MnCo6 intermetallic [C2/m]
functional: PBEsol+DMFT
largest lasting moment of a d shell in the paramagnet: 1.308 μB
largest instantaneous moment of a d shell: 2.436 μB
mass enhancement of the quasiparticles: 1.970

CsFe2Bi2 [I4/mmm]
functional: PBEsol+DMFT
largest lasting moment of a d shell in the paramagnet: 2.158 μB
largest instantaneous moment of a d shell: 2.510 μB

ZrNiCuAl intermetallic [P-6m2], sodium dopant on a zirconium site (Na_Zr) (8-fold site), 1 in 8
functional: PBEsol+DMFT
largest lasting moment of a d shell in the paramagnet: 0.085 μB
largest instantaneous moment of a d shell: 1.010 μB

CrCo2Ge (chromium cobalt germanide) [P4/mmm], +1.6% biaxial strain in the (110) plane, other dimensions held
functional: PBEsol+DMFT
largest lasting moment of a d shell in the paramagnet: 3.083 μB
largest instantaneous moment of a d shell: 3.424 μB

HfV2CrN4 (hafnium vanadium chromium nitride) [Cmmm], on the lattice of TiV2CrN4
functional: PBEsol+DMFT
largest lasting moment of a d shell in the paramagnet: 1.704 μB
largest instantaneous moment of a d shell: 2.365 μB

ZrMnPt2 intermetallic [I4/mmm], aluminum dopant on a platinum site (Al_Pt), 1 in 16
functional: PBEsol+DMFT
largest lasting moment of a d shell in the paramagnet: 3.578 μB
largest instantaneous moment of a d shell: 3.717 μB

Co3FeNi2 intermetallic [P3m1]
functional: PBEsol+DMFT
largest lasting moment of a d shell in the paramagnet: 1.308 μB
largest instantaneous moment of a d shell: 2.192 μB
mass enhancement of the quasiparticles: 2.190

Pd4Ni5 intermetallic [I4/mmm], (100) face, 7.8 Å film
functional: PBEsol+DMFT
largest lasting moment of a d shell in the paramagnet: 0.820 μB
largest instantaneous moment of a d shell: 1.051 μB
mass enhancement of the quasiparticles: 3.475

MnIr2Al3 intermetallic [P4/mmm]
functional: PBEsol+DMFT
largest lasting moment of a d shell in the paramagnet: 1.683 μB
largest instantaneous moment of a d shell: 2.394 μB
mass enhancement of the quasiparticles: 3.148

Ba2CoAuN (barium cobalt gold nitride) [P4/mmm]
functional: PBEsol+DMFT
largest lasting moment of a d shell in the paramagnet: 1.153 μB
largest instantaneous moment of a d shell: 1.829 μB
mass enhancement of the quasiparticles: 2.945

HfZr2VN4 (hafnium zirconium vanadium nitride) [Pmmm]
functional: PBEsol+DMFT
largest lasting moment of a d shell in the paramagnet: 1.953 μB
largest instantaneous moment of a d shell: 2.422 μB

MnP-type vanadium(II) sulfide, -0.8% biaxial strain in the (010) plane
functional: PBEsol+DMFT
largest lasting moment of a d shell in the paramagnet: 0.443 μB
largest instantaneous moment of a d shell: 1.900 μB
mass enhancement of the quasiparticles: 1.532

Y2Co6Al3B (yttrium cobalt aluminum boride) [P-6m2], on the lattice of Y2Ir6Al3B
functional: PBEsol+DMFT
largest lasting moment of a d shell in the paramagnet: 0.383 μB
largest instantaneous moment of a d shell: 1.477 μB
mass enhancement of the quasiparticles: 1.689

Mn3GeC [I4/mcm]
functional: PBEsol+DMFT
largest lasting moment of a d shell in the paramagnet: 1.132 μB
largest instantaneous moment of a d shell: 2.280 μB

V2Co3 intermetallic [I4/mmm], at 16 GPa
functional: PBEsol+DMFT
largest lasting moment of a d shell in the paramagnet: 0.398 μB
largest instantaneous moment of a d shell: 1.857 μB
mass enhancement of the quasiparticles: 1.557

ScHfIrCo intermetallic [F-43m]
functional: PBEsol+DMFT
largest lasting moment of a d shell in the paramagnet: 0.630 μB
largest instantaneous moment of a d shell: 1.503 μB
mass enhancement of the quasiparticles: 1.870

Hf4ZrVN4 (hafnium zirconium vanadium nitride) [Cm]
functional: PBEsol+DMFT
largest lasting moment of a d shell in the paramagnet: 0.462 μB
largest instantaneous moment of a d shell: 1.902 μB
mass enhancement of the quasiparticles: 1.208

Ba2WCuO6 (barium tungsten copper oxide) [I4/mmm], -1% biaxial strain in the (001) plane
functional: PBEsol+DMFT
largest lasting moment of a d shell in the paramagnet: 0.883 μB
largest instantaneous moment of a d shell: 0.957 μB

ZrFeRhGa intermetallic [F-43m]
functional: PBEsol+DMFT
largest lasting moment of a d shell in the paramagnet: 0.199 μB
largest instantaneous moment of a d shell: 1.726 μB
mass enhancement of the quasiparticles: 1.474

SrCoAl6 [P4/mmm]
functional: PBEsol+DMFT
largest lasting moment of a d shell in the paramagnet: 0.122 μB
largest instantaneous moment of a d shell: 1.303 μB
mass enhancement of the quasiparticles: 1.131

NaSrVF6 (sodium strontium vanadium fluoride) [P312]
functional: PBEsol+DMFT
largest lasting moment of a d shell in the paramagnet: 1.964 μB
largest instantaneous moment of a d shell: 2.078 μB

TiPtIn intermetallic [P63/mmc]
functional: PBEsol+DMFT
largest lasting moment of a d shell in the paramagnet: 0.277 μB
largest instantaneous moment of a d shell: 1.648 μB
mass enhancement of the quasiparticles: 1.248

LaMn7O12 [Im-3], neutral Mn vacancy (4-fold site), 40-atom cell
functional: PBEsol+DMFT
largest lasting moment of a d shell in the paramagnet: 3.992 μB
largest instantaneous moment of a d shell: 4.069 μB

Hf2MnPd9 intermetallic [P4/mmm]
functional: PBEsol+DMFT
largest lasting moment of a d shell in the paramagnet: 4.154 μB
largest instantaneous moment of a d shell: 4.225 μB